Computed values

compound & space group & functional & bandgap (r2SCAN, SOC not included) [eV] \\
\hline
BaTeO4 & Pbcn & r²SCAN & 3.10 \\
Cl8Ga2Ge & C2/m, #12 & r²SCAN & 3.87 \\
Hg3SiTe2F6 & C2/m & r²SCAN & 2.65 \\
AgF6K2Rb3 & C2/m, #12 & r²SCAN & 3.64 \\